DFT results

According to DFT (r2SCAN), NaTlTiO$_{3}$ in C2/c has an O 2p electron count per atom (filled states) of 4.9 and a centroid of the occupied O 2p PDOS (E$_{VBM}$ = 0) of -2.04 eV.
According to DFT (r2SCAN), Ca$_{2}$Ni$_{3}$GaGe$_{4}$ in P$\bar{4}$m2 has a Ni 3d electron count per atom (filled states) of 8.9, an occupied Ni 3d band centre relative to E$_{F}$ of -1.99 eV, a Ga 4s electron count per atom (filled states) of 1.1, an occupied Ga 4s band centre relative to E$_{F}$ of -7.56 eV, a Ga 4p electron count per atom (filled states) of 2.4 and an occupied Ga 4p band centre relative to E$_{F}$ of -4.49 eV.